monoclinic Ba2Sb2O5 (P21/c) by PBEsol -> cell volume per atom 17 Å³/atom
Ti3SnO8 (P2) by r2SCAN+rVV10 -> cell volume per atom 11 Å³/atom
orthorhombic RbSr2PuO5 (Immm) by r²SCAN -> cell volume per atom 18 Å³/atom
Ba2Y3Sn4 (P21/c) by r²SCAN -> cell volume per atom 33 Å³/atom
monoclinic SnMoSe4 (C2/m) by rev-vdW-DF2 -> cell volume per atom 24 Å³/atom
BaZn2O3 (Immm) by HSE06 -> cell volume per atom 13 Å³/atom
cubic ScPdAs (F-43m) by r²SCAN -> cell volume per atom 19 Å³/atom
rhombohedral Ga4NAs2P (R3m), at 7.5 GPa by PBEsol -> cell volume per atom 18 Å³/atom